Crystal	Space group	Theory	Result
Ag2AlGaTe4	I-4	r²SCAN+rVV10	Ga-site Vzz -0.16 ×10²¹ V/m²; Ga quadrupolar asymmetry parameter ηQ 0.00; Ga quadrupolar coupling magnitude 0.663 MHz; highest ν_NQR(Ga) 0.331 MHz; Al-site Vzz 0.00 ×10²¹ V/m²; Te-site Vzz -23.9 ×10²¹ V/m²
Ga6S15Sr5Zn	Ama2	r2SCAN	Zn-site Vzz 1.24 ×10²¹ V/m²; Zn quadrupolar asymmetry parameter ηQ 0.12; Zn quadrupolar coupling magnitude 3.67 MHz; highest ν_NQR(Zn) 1.10 MHz
Ga3PdSr3	C2/m	r2SCAN	Pd-site Vzz 5.72 ×10²¹ V/m²; Pd quadrupolar asymmetry parameter ηQ 0.38; Pd quadrupolar coupling magnitude 91.3 MHz; highest ν_NQR(Pd) 26.6 MHz
Ba2InPd6Si	R-3m	r2SCAN	Ba-site Vzz -2.67 ×10²¹ V/m²; Ba quadrupolar asymmetry parameter ηQ 0.00; Ba quadrupolar coupling magnitude 15.2 MHz; highest ν_NQR(Ba) 7.60 MHz; Pd-site Vzz 8.99 ×10²¹ V/m²; Pd quadrupolar asymmetry parameter ηQ 0.79
AcAl2AmO6	P42/ncm	r2SCAN	Ac-site Vzz 10.2 ×10²¹ V/m²; Ac quadrupolar asymmetry parameter ηQ 0.34
C10H8Ag3ClN2O4S2	C2/c	r²SCAN+rVV10	N-site Vzz -6.23 ×10²¹ V/m²; N quadrupolar asymmetry parameter ηQ 0.09; N quadrupolar coupling magnitude 3.08 MHz; highest ν_NQR(N) 2.38 MHz; S-site Vzz 16.4 ×10²¹ V/m²; S quadrupolar asymmetry parameter ηQ 0.25
K2Na2Nb2Nd4O13	C2/c	r2SCAN	K-site Vzz 1.11 ×10²¹ V/m²; K quadrupolar asymmetry parameter ηQ 0.75; K quadrupolar coupling magnitude 1.62 MHz; highest ν_NQR(K) 0.882 MHz; Na-site Vzz 0.64 ×10²¹ V/m²; Na quadrupolar asymmetry parameter ηQ 0.09
ScZrTi2As2	I4mm	r2SCAN	Sc-site Vzz -2.42 ×10²¹ V/m²; Sc quadrupolar asymmetry parameter ηQ 0.00; Sc quadrupolar coupling magnitude 12.9 MHz; highest ν_NQR(Sc) 2.76 MHz; Zr-site Vzz -6.01 ×10²¹ V/m²; Zr quadrupolar asymmetry parameter ηQ 0.02
La3Co13B2	P6/mmm	r2SCAN	B-site Vzz -0.33 ×10²¹ V/m²; B quadrupolar asymmetry parameter ηQ 0.00; B quadrupolar coupling magnitude 0.321 MHz; highest ν_NQR(B) 0.160 MHz
B7WY3	Cmcm	r2SCAN	W-site Vzz 22.4 ×10²¹ V/m²; W quadrupolar asymmetry parameter ηQ 0.13
GeH2K3NO3	P-1	r2SCAN	Ge-site Vzz 5.41 ×10²¹ V/m²; Ge quadrupolar asymmetry parameter ηQ 0.06; Ge quadrupolar coupling magnitude 25.7 MHz; highest ν_NQR(Ge) 4.27 MHz; N-site Vzz -6.06 ×10²¹ V/m²; N quadrupolar asymmetry parameter ηQ 0.43
PbZrO4	I41/a	r2SCAN	Pb-site Vzz 22.9 ×10²¹ V/m²; Pb quadrupolar asymmetry parameter ηQ 0.00; Zr-site Vzz 3.25 ×10²¹ V/m²; Zr quadrupolar asymmetry parameter ηQ 0.00; Zr quadrupolar coupling magnitude 13.8 MHz; highest ν_NQR(Zr) 4.15 MHz
CrCu2S4Si	I-42m	r2SCAN	Cu-site Vzz -0.73 ×10²¹ V/m²; Cu quadrupolar asymmetry parameter ηQ 0.02; Cu quadrupolar coupling magnitude 3.87 MHz; highest ν_NQR(Cu) 1.94 MHz; Cr-site Vzz -2.62 ×10²¹ V/m²; Cr quadrupolar asymmetry parameter ηQ 0.01
Cu2AlSeS2	Cc	r2SCAN	Al-site Vzz -1.19 ×10²¹ V/m²; Al quadrupolar asymmetry parameter ηQ 0.82; Al quadrupolar coupling magnitude 4.21 MHz; highest ν_NQR(Al) 1.15 MHz; Se-site Vzz -7.38 ×10²¹ V/m²; Se quadrupolar asymmetry parameter ηQ 0.69
Ba2CuO2Cl	R-3m	r2SCAN	Cl-site Vzz 0.22 ×10²¹ V/m²; Cl quadrupolar asymmetry parameter ηQ 0.00; Cl quadrupolar coupling magnitude 0.437 MHz; highest ν_NQR(Cl) 0.218 MHz
Bi3Cl2NaO4	Amm2	r2SCAN	Na-site Vzz 0.79 ×10²¹ V/m²; Na quadrupolar asymmetry parameter ηQ 0.09; Na quadrupolar coupling magnitude 1.98 MHz; highest ν_NQR(Na) 0.993 MHz; O-site Vzz -6.98 ×10²¹ V/m²; O quadrupolar asymmetry parameter ηQ 0.21
Li7Pb2	P-3m1	r2SCAN	Pb-site Vzz -5.56 ×10²¹ V/m²; Pb quadrupolar asymmetry parameter ηQ 0.00
KH2C10O8S4	P-1	r2SCAN	K-site Vzz 1.13 ×10²¹ V/m²; K quadrupolar asymmetry parameter ηQ 0.52; K quadrupolar coupling magnitude 1.64 MHz; highest ν_NQR(K) 0.859 MHz; H-site Vzz 0.55 ×10²¹ V/m²; H quadrupolar asymmetry parameter ηQ 0.85
BHf4Te5	C2/m	r²SCAN+rVV10	B-site Vzz -0.33 ×10²¹ V/m²; B quadrupolar asymmetry parameter ηQ 0.38; B quadrupolar coupling magnitude 0.328 MHz; highest ν_NQR(B) 0.168 MHz
AuGdMg	P-62m	r2SCAN	Gd-site Vzz 5.31 ×10²¹ V/m²; Gd quadrupolar coupling magnitude 163 MHz; highest ν_NQR(Gd) 81.5 MHz; Mg-site Vzz 0.42 ×10²¹ V/m²; Mg quadrupolar asymmetry parameter ηQ 0.40
Ag2CdGeS4	Pna21	r2SCAN	Cd-site Vzz -3.15 ×10²¹ V/m²; Cd quadrupolar asymmetry parameter ηQ 0.96; Ge-site Vzz 0.52 ×10²¹ V/m²; Ge quadrupolar asymmetry parameter ηQ 0.51; Ge quadrupolar coupling magnitude 2.47 MHz; highest ν_NQR(Ge) 0.403 MHz
Ir4ScZn8	I4/mmm	r2SCAN	Sc-site Vzz 2.74 ×10²¹ V/m²; Sc quadrupolar asymmetry parameter ηQ 0.00; Sc quadrupolar coupling magnitude 14.6 MHz; highest ν_NQR(Sc) 3.12 MHz
Cs2NpO12Ta3	R-3m	r2SCAN	Cs-site Vzz 0.137 ×10²¹ V/m²; Cs quadrupolar asymmetry parameter ηQ 0.00; Cs quadrupolar coupling magnitude 0.011 MHz; highest ν_NQR(Cs) 0.002 MHz; Np-site Vzz 2.56 ×10²¹ V/m²; Np quadrupolar asymmetry parameter ηQ 0.00
MgPtTeO6	P42nm	r2SCAN	Mg-site Vzz 0.49 ×10²¹ V/m²; Mg quadrupolar asymmetry parameter ηQ 0.97; Mg quadrupolar coupling magnitude 2.37 MHz; highest ν_NQR(Mg) 0.631 MHz; Te-site Vzz -2.74 ×10²¹ V/m²; Te quadrupolar asymmetry parameter ηQ 0.60